Computed values

* NiSe (nickel selenide) (R3m, rhombohedral): DFT (r2SCAN) ρ_calc 7.15 g/cm3, cohesive energy Ec 3.93 eV per atom, DOS(EF) 0.39 per eV per atom [measured: density 7.23 g/cm³ (mäkinenite); NiSe (phase not stated): cohesive energy 728 kJ/mol (heats of formation)]
* Sr-Pt-Al compound SrPt2Al2 (I4/mmm, tetragonal): DFT (r2SCAN) ρ_calc 8.91 g/cm3, energy above the convex hull of competing phases -32 meV/atom, cohesive energy Ec 5.14 eV per atom, DOS(EF) 0.41 per eV per atom